Computed values

Q: What does vdW-DF3-opt2 give for full-Heusler Co₂TiSi?
A: The spin moment of Co is 0.99 μB and the spin moment of Ti is 0.01 μB.